SevenNet-l3i5+D3(BJ) (machine-learned potential) run on FGaSe in Pnnm finished: conventional cell volume (12 atoms) = 233.9 Å³
r2SCANh run on Ag16B8Ga7S32Sc in I-4 finished: conventional cell volume (128 atoms) = 2420 Å³
r2SCAN run on Lu2O6PbSr in R3 finished: conventional cell volume (hexagonal axes) = 433.5 Å³, number of atoms in the cell = 30
HSE06 run on Be2P4SiSn in I-4 finished: conventional cell volume (16 atoms) = 289.4 Å³
HSE06 run on Hg2GeSnBi4 in I-4 finished: conventional cell volume = 585.7 Å³, number of atoms in the cell = 16, volume per atom = 36.61 Å³
r2SCAN run on Au2MgO4Sn in C2/c finished: conventional cell volume (32 atoms) = 427.8 Å³, volume per atom = 13.37 Å³
MACE-MPA-0 (machine-learned potential) run on HfMoN4Nb2 in P2/m finished: conventional cell volume = 88.14 Å³, number of atoms in the cell = 8
PBE+D3(BJ) run on Ca2PI in R-3m finished: conventional cell volume (hexagonal axes) = 342.1 Å³, number of atoms in the cell = 12
r2SCAN+rVV10 run on AsBr6KNa2 in R3 finished: conventional cell volume (hexagonal axes) = 922.5 Å³, number of formula units Z = 3
SevenNet-0 (machine-learned potential) run on Bi2MgO6Sn in Cm finished: conventional cell volume = 285.4 Å³, number of atoms in the cell = 20, volume per atom = 14.27 Å³
PET-OMat-S (machine-learned potential) run on Au4La2Nb3Ta in C222 finished: conventional cell volume = 443.9 Å³, number of formula units Z = 2, volume per atom = 22.19 Å³
HSE06+D3 run on HfZrPdS6 in P1 finished: conventional cell volume (Z = 1) = 189.3 Å³
LDA run on rubidium tetrachlorocuprate (Rb2CuCl4) in Cmce finished: conventional cell volume = 690.8 Å³, number of formula units Z = 4
SevenNet-0 (machine-learned potential) run on AlTaO4 in P-4m2 finished: conventional cell volume (Z = 1) = 59.83 Å³, volume per atom = 9.971 Å³
r2SCAN+rVV10 run on orthorhombic tin monoselenide in Pnma finished: conventional cell volume = 218.3 Å³, number of atoms in the cell = 8
r2SCAN run on FrCm(SeO4)2 in P-3 finished: conventional cell volume = 245.6 Å³, number of atoms in the cell = 12